DFT results

## trigonal GaIn7TeSe7 (P3m1, No. 156)
PBE+D3(BJ) results
unit cell volume: 469.9 Å³
number of formula units Z: 1
volume per atom: 29.37 Å³

## NaYBeF6 (P-6)
r2SCAN results
conventional cell volume: 109.2 Å³
number of atoms in the cell: 9
volume per atom: 12.13 Å³

## Mo3AgO8 (C2/m)
PBEsol results
remark: doubtful
unit cell volume: 594.5 Å³
number of atoms in the cell: 24

## tetragonal OsV7 (I4/mmm, No. 139)
r2SCAN results
unit cell volume (16 atoms): 211.8 Å³

## orthorhombic BiSr4Sb (Fmm2, No. 42)
PBEsol results
cell volume V (Z = 4): 889.7 Å³

## tetragonal ordered Cs0.5Rb0.5F (P4/mmm, No. 123)
PBE results
unit cell volume (4 atoms): 107.5 Å³

## chalcopyrite CuBSe2 (I-42d)
PBEsol results
conventional cell volume: 264.7 Å³
number of atoms in the cell: 16

## trigonal Ga3InB2Sb6 (P3m1, No. 156)
optB88-vdW results
volume of the conventional unit cell: 329.6 Å³
number of atoms in the cell: 12

## monoclinic strontium dihydroxide (Sr(OH)2) (Cm, No. 8)
r²SCAN+rVV10 results
unit-cell volume: 116.0 Å³
number of atoms in the cell: 10
volume per atom: 11.60 Å³

## tetragonal HfNa2BrI5 (I4mm, No. 107)
r2SCAN results
cell volume (Z = 2): 822.1 Å³

## tetragonal ZnPd2Sc3 (P4/mmm, No. 123)
PET-OMat-S (machine-learned potential) results
volume of the unit cell: 110.5 Å³
number of formula units Z: 1

## orthorhombic zinc silicon diphosphide (ZnSiP2) (Pna2_1, No. 33)
PET-MAD-S 1.6 (machine-learned potential) results
volume of the unit cell: 303.7 Å³
number of atoms in the cell: 16
volume per atom: 18.98 Å³